When zinc silicate phase III is calculated with r2SCAN+rVV10, the unit cell volume is 341.6 Å³ and the number of atoms in the cell is 28.
We ran PET-OMAD-S+D3(BJ) (machine-learned potential) on Al1 As3 Ga3 P1 (Amm2, #38) and found that its unit cell volume (16 atoms) is 343.2 Å³.
We ran DFT-r2SCAN on C5 Ge1 Si1 Sn1 (I-4, #82) and found that its cell volume (Z = 2) is 170.7 Å³.
We ran WC on calcium chromate (CaCrO4) (I4_1/amd, #141) and found that its cell volume V (Z = 4) is 326.5 Å³.